Computed values

We ran r2SCAN+rVV10 on CaOs2P2 (I4/mmm, No. 139) and found that its net moment per formula unit is 0.00 μB. We ran rev-vdW-DF2 on AgBr4Li (C2/c, No. 15) and found that its net magnetic moment is 0.00 μB/formula unit. When AgAuRa (I41md, No. 109) is calculated with DFT (r2SCAN), the total spin moment per formula unit is 0.00 μB. When MnNiRhSn (F-43m, No. 216) is calculated with DFT (LDA), the net moment is 4.11 μB/formula unit. When Ni3Sn-type Pt3U is calculated with PBEsol+SOC (remark: doubtful), the total magnetic moment is 0.87 μB per formula unit. When P2Rb4S6 (P21/c, No. 14) is calculated with r2SCAN+rVV10, the magnetic moment is 0.00 μB per formula unit. When Br6CrSc (P-31c, No. 163) is calculated with r2SCAN+U+rVV10 (remark: the magnetic order is undecided), the M_tot per f.u. is 0.00 Bohr magnetons. We ran r2SCAN+U+rVV10 on C4H8MnN2O6 (C2/c, No. 15) and found that its magnetic moment per formula unit is 0.00 μB. We ran r2SCAN+U on B2LiMnO5 (P21/c, No. 14) and found that its total spin moment is 0.00 μB per formula unit. When GeMg6O8 (Fm-3m, No. 225) is calculated with hybrid DFT (HSE06), the magnetic moment is 0.00 μB/formula unit. When Co4RhTi (F-43m, No. 216) is calculated with rev-vdW-DF2, the net magnetic moment is 6.09 μB/formula unit. We ran DFT (r2SCAN) on rubidium tetrafluorobromate (RbBrF4) (Amm2, No. 38) and found that its total magnetic moment per formula unit is 0.00 μB. We ran DFT (r2SCAN) on Yb3Ga4Al5 (P4/mmm) and found that its net magnetic moment is 0.00 μB/formula unit. When Ga3Mg3N5 (R3m, No. 160) is calculated with hybrid DFT (HSE06), the magnetic moment per formula unit is 0.00 μB. We ran PBE+U on AgNi2O4Sb (P4/nmm, No. 129) (remark: another spin order may be lower) and found that its total magnetization is 4.0 μB per formula unit. When Ca2MoNiO6 (Fm-3m, No. 225) is calculated with DFT (r2SCAN), the magnetic moment per formula unit is 0.00 μB.